Q: What does r2SCAN meta-GGA give for Sc2NbC2 [R-3m]?
A: The reflection dip wavelength λ_dip is 440 nm and the reflectance at the dip minimum is 32 %.